Crystal, Space group, System, measured, Functional, Remark, Result
rhombohedral Zn4CdSe5, "R3m, #160", "V_Se defect, Wyckoff position 3a (0, 0, 0.64)", -, r2SCAN with HSE06 band edges, -, zero phonon line (electron capture at charge +2) 1.26 eV; relaxation energy (electron capture at charge +2) 1.29 eV; mean phonon energy (electron capture at charge +2) 8 meV; lower bound on the Huang Rhys factor (electron capture at charge +2) 159.0; classical barrier to nonradiative capture (electron capture at charge +2) 0.00 eV
orthorhombic KLiN2H4, "Pnma, #62", -, -, r2SCAN+rVV10, -, electron density of states mass 0.51 m_e; effective density of conduction states at 300 K 9.1e+18 per cm³; distance to the next conduction band 0.82 eV; hole mass 2.4 m_e; hole density of states mass 5.7 m_e; effective density of valence states at 300 K 3.4e+20 per cm³
"Pt(111) [Fm-3m]/YAlO3(110) [Pnma] interface, lattice match 3", -, -, -, r2SCAN+rVV10, -, shortest distance across 2.02 Å; interface dipole 1.18 eV
monoclinic Mg3Se2Te, "Cc, #9", "(0 1 0) surface, 13.0 Å thin film", -, r²SCAN, -, surface energy 0.45 J/m2
tetragonal WTaNaN4, "I-4, #82", -, -, r²SCAN, -, density 5.92 g/cm³; energy above competing phases 81 meV/atom; cohesive energy 5.92 eV/atom
orthorhombic Zr3C, "Immm, #71", -, -, r²SCAN, -, "electrons per atom (filled shells, Zr 4d) 2.9; band centre from the Fermi level (filled shells, Zr 4d) -1.66 eV; electrons per atom (filled shells, C 2p) 3.3; band centre from the Fermi level (filled shells, C 2p) -3.17 eV"
wurtzite InN, P63mc, interstitial N, -, r2SCAN with HSE06 band edges, further charges may be stable, unpaired electrons (charge +3) 0.00; unpaired electrons (charge +2) 1; unpaired electrons (charge +1) 2
monoclinic RhLa2Ge2, "C2/m, #12", -, -, r²SCAN, -, states at the Fermi level 0.65 per eV per atom
monoclinic PbAs2O4, "P21/c, #14", -, -, r²SCAN, -, mean Bader charge (Pb) 1.41 e; mean Bader charge (As) 1.77 e; mean Bader charge (O) -1.24 e
hexagonal C, "P63/mmc, #194", -, "C (diamond, Fd-3m): band gap 5.48 eV (0 K)", HSE06, -, calculated band gap 0.00 eV
orthorhombic AlGaIn2P4, "Amm2, #38", -, -, PBEsol, without LO-TO splitting, top optical phonon 416 cm-1
monoclinic Ni3Te2, "P21/m, #11", -, -, r²SCAN, -, elastic constant (C11) 126 GPa; elastic constant (C12) 54.9 GPa; elastic constant (C13) 54.2 GPa; elastic constant (C22) 145 GPa; elastic constant (C23) 43.9 GPa; elastic constant (C33) 134 GPa
hexagonal AgPd, "P-6m2, #187", -, -, BEEF-vdW, -, "density of states within about 0.2 eV of the Fermi level 0.498 states/eV per atom; mean Fermi velocity 6.269 10⁵ m/s; Drude plasma energy (mean over directions) 5.932 eV; Drude plasma energy (in the basal plane) 6.065 eV; Drude plasma energy (along c) 5.657 eV; resistivity times mean free path, ρλ (mean over directions) 9.885 10⁻¹⁶ Ω m²"
alpha-NaFeO2-type HfSrN2, -, Li_Sr defect, -, r2SCAN with HSE06 band edges, -, transition level above valence band (+3/-1) 0.24 eV; transition level below conduction band (+3/-1) 0.95 eV
tetragonal Nb4TaSr2O9, "P4/mmm, #123", -, -, r2SCAN+rVV10, -, density 7.04 g/cm³; energy above competing phases 2 meV/atom; cohesive energy 6.93 eV/atom; states at Fermi level 0.14 per eV per atom
monoclinic SnCdCu2Te3S, "Cm, #8", "F_Te defect, 4b (0.13 0.25 0.76), allowed μi giving the lowest defect E_form", -, r2SCAN+rVV10 with HSE06 band edges, -, formation energy with Fermi level at valence band top (charge +1) 1.03 eV; formation energy with Fermi level at valence band top (charge 0) 1.64 eV; formation energy with Fermi level at valence band top (charge -1) 1.87 eV
monoclinic Ag2Y2SeS3, "Cm, #8", -, -, LDA, -, mean electron mass 0.98 m_e
CuAlS2, P-4m2, Ni on Cu's site, -, r2SCAN with HSE06 band edges, -, emission width at 300 K (electron capture at charge +1) 0.27 eV
tetragonal Zr2HfCN2, "I4mm, #107", -, -, PBEsol, without LO-TO splitting, top optical phonon 571 cm-1
6R-PbI2, -, CB electrons, -, HSE06 with spin–orbit coupling, -, highest power factor over relaxation time (300 K) 5.8 ×10¹⁰ W/(m K² s); highest power factor over relaxation time (600 K) 13 ×10¹⁰ W/(m K² s); highest power factor over relaxation time (900 K) 19 ×10¹⁰ W/(m K² s)
ThIBr3, C2/m, -, -, r2SCAN+rVV10 shifted to the HSE06 gap, -, refractive index at long wavelengths 1.99; electronic permittivity 3.97; refractive index at 589 nm 2.06; birefringence at long wavelengths 0.068; birefringence at 589 nm 0.081; Abbe number 20
trigonal Nb6CsS8, "P-3, #147", -, -, r²SCAN, -, absorption of a small sphere in water (400 to 700 nm) 13 μm²/μm³; absorption of a small sphere in water (700 to 1350 nm) 3.1 μm²/μm³
orthorhombic Os2CeB2, "Fddd, #70", -, -, r²SCAN, -, states at Fermi level with spin-orbit coupling 0.88 per eV per atom
trigonal Sn6STe5, "P-3m1, #164", at a pressure of 2 GPa, -, r²SCAN, -, lowest optical phonon at the zone centre (negative if imaginary) -50.30 cm⁻¹